Simulation summary

According to HSE06, a random alloy of Mg0.143Zn0.857V2O6 (space group C2/m) has a calculated band gap with SOC of 3.86 eV, a calculated smallest valence-to-conduction band separation at the same k-point of 3.90 eV and a calculated band-gap bowing of 0.07 eV. At the r2SCAN+rVV10 level, K2 Np1 S6 Zr2 (space group C2/m) shows a K 3p orbital occupancy per atom of 6.0, an EF-referenced center of mass of the occupied K 3p partial DOS of -15.09 eV, a Np 6d orbital occupancy per atom of 2.2, a Np 5f orbital occupancy per atom of 4.1, an EF-referenced center of mass of the occupied Np 5f partial DOS of -1.35 eV and a Zr 4d orbital occupancy per atom of 2.7. According to r2SCAN+rVV10, Ba1 Bi1 F1 S2 (space group P4/nmm) has a minimum Bi–S interatomic distance of 2.47 Å and a minimum Ba–F interatomic distance of 2.61 Å. According to vdW-DF, Sc3IrO6 (space group R-3) has a calculated Eg (direct) of 2.114 eV. At the r2SCAN + spin-orbit coupling level, Au1 Co1 Zr2 (space group Amm2) shows a magnetocrystalline anisotropy constant of 1.28 MJ/m³ and a magnetic anisotropy energy (MAE) of 0.59 meV per magnetic atom. According to r2SCAN+rVV10, As1 In1 K1 (space group C2/m) has a ΔE_hull of 0.0 meV per atom, a cohesive energy (E_coh) of 2.78 eV per atom and a mass density of 4.15 g/cm³. At the HSE06 level, K2HgTiSe4 (space group I-42m) shows an E_form of -1.08 eV per atom. At the r2SCAN+U level, Co3 Cu1 O4 (space group R3̄m) shows a mass density of 5.75 g/cm³ and an energy relative to the most stable decomposition products of 73 meV per atom. At the r²SCAN level, Ca1 F6 Zn2 (space group C2/m) shows a stiffness coefficient c11 of 102 GPa, a stiffness coefficient c12 of 52.0 GPa, a stiffness coefficient c13 of 55.4 GPa, a stiffness coefficient c22 of 132 GPa, a stiffness coefficient c23 of 36.9 GPa and a stiffness coefficient c33 of 95.1 GPa. According to r2SCAN+U, Mn1 Ni2 O24 P6 Ti3 (space group R3) has a gravimetric heat capacity at constant volume (298 K) of 0.662 J/g·K. According to r²SCAN, Ag5 Au1 F8 (space group I4̄) has a stiffness coefficient c16 of -4.9 GPa. At the r²SCAN level, Cd1 Cs1 Er1 Te3 (space group Cmcm) (remark: 4f levels left out) shows a calculated bandgap energy of 1.94 eV.